CoPtFe5 (R3m) was studied in MACE-MPA-0 (machine-learned potential), where its unit-cell volume (hexagonal axes) equals 266.7 Å³ and its number of formula units Z equals 3.
Within MACE-MPA-0 (machine-learned potential), GaAl6P7 (R3m, rhombohedral) is found to have a unit-cell volume (hexagonal axes) of 870.2 Å³ and a number of atoms in the cell of 42.
TiSi (Cmmm) was studied in SevenNet-l3i5 (machine-learned potential), where its unit-cell volume equals 58.70 Å³, its number of atoms in the cell equals 4 and its volume per atom equals 14.68 Å³.
Pd3Al (Cmmm, orthorhombic) was studied in r²SCAN, where its unit-cell volume (8 atoms) equals 116.6 Å³.
Within r²SCAN, Cu4Zn2Ga3 (C2/m, monoclinic) is found to have a unit-cell volume (Z = 2) of 257.0 Å³.
Within r²SCAN+rVV10, H8N2IBr (P4mm, tetragonal) is found to have a unit-cell volume (12 atoms) of 145.8 Å³.
distrontium germanide (Fm-3m, cubic) was studied in r²SCAN, where its unit-cell volume equals 446.5 Å³ and its number of formula units Z equals 4.
Within PET-MAD-S 1.6 (machine-learned potential), ScPb2PTe6 (Fm-3m, cubic) is found to have a unit-cell volume (Z = 4) of 1294 Å³.